Calculated properties

When ThNBr in P4/nmm is calculated with r²SCAN, the highest vibration at Γ, with the longitudinal shift is 634 cm⁻¹, the lowest polar vibration is 70 cm⁻¹ and the static birefringence is 2.17.